{"compound": "Sc2MnFeGe2", "space_group": "Ibam", "method": "DFT-r2SCAN", "ΔHf [eV per atom]": -0.63}
{"compound": "trigonal GeSb4Te7", "system": "conduction electrons", "method": "r2SCAN+SOC", "remark": "The undoped crystal's own electrons and holes change the coefficient by 10 μV/K or more up to 10¹⁸ per cm³ at 300 K, up to 10¹⁹ at 600 K and up to 10²⁰ at 900 K, and the second set's often at heavier doping and lower temperature too. Those values, of which some even have their sign reversed, hang on the gap, and on giving electrons and holes the same relaxation time. r2SCAN usually makes a gap too narrow. HSE06 gives these bands a gap of 0.10 eV", "900 K Seebeck coefficient when doped to 1e+21 carriers per cubic centimeter [uV/K]": -102}
{"compound": "SrLuAgSe3", "space_group": "Cmcm", "method": "r2SCAN+D3(BJ)", "ΔHf [eV per atom]": -1.71}
{"compound": "a-Co67B11Fe11Zr11", "method": "DFT-r2SCAN", "remark": "a learned potential made the glass", "material density [g/cm^3]": 8.097, "formation energy per atom [eV per atom]": -0.019}
{"compound": "CaMn2Sb2", "space_group": "P-3m1", "method": "r2SCAN+rVV10 and HSE06", "ν of the strongest IR band [cm⁻¹]": 188, "maximum IR mode intensity [km/mol]": 467, "summed IR intensity ΣI_IR [km/mol]": 980, "max. polar LO freq. [cm⁻¹]": 225}
{"compound": "Ba3EuNb2O9", "space_group": "P-3m1", "method": "DFT-r2SCAN", "V/N [A^3/atom]": 15.3}
{"compound": "BaAgSb", "space_group": "P63/mmc", "system": "conduction electrons", "method": "HSE06+SOC", "900 K Seebeck coefficient when doped to 1e+18 carriers per cubic centimeter [uV/K]": 23, "900 K Seebeck coefficient when doped to 1e+19 carriers per cubic centimeter [uV/K]": -229, "900 K Seebeck coefficient when doped to 1e+20 carriers per cubic centimeter [uV/K]": -262, "900 K Seebeck coefficient when doped to 1e+21 carriers per cubic centimeter [uV/K]": -124}
{"compound": "Zr3GaC", "space_group": "Pm-3m", "method": "DFT-r2SCAN", "D_calc [g/cm^3]": 6.48, "E_coh per atom [eV per atom]": 6.13, "total DOS at the Fermi energy [per eV per atom]": 0.421}